open-framework Si (Si24), (010) in-plane biaxial strain of -1% by EDIP (force field) -> softest optical mode frequency at q = 0 (negative if unstable) 11.35 cm-1
Br6 Cs1 Li1 Rb1 Rh1 (P3m1, trigonal), (11-20) in-plane biaxial strain of +3% by DFT-r2SCAN -> softest optical mode frequency at q = 0 (negative if unstable) 31.40 cm-1, mean electronic dielectric constant ε∞ 3.274, long-wavelength index of refraction (isotropic average) 1.810
Ga2 S5 (I4/m, tetragonal) by DFT-PBEsol -> softest optical mode frequency at q = 0 (negative if unstable) 93.65 cm-1
As2 O8 Sr1 Zr1 (C2/m, monoclinic) by DFT-r2SCAN -> softest optical mode frequency at q = 0 (negative if unstable) -41.21 cm-1, mean electronic dielectric constant ε∞ 3.118, long-wavelength index of refraction (isotropic average) 1.766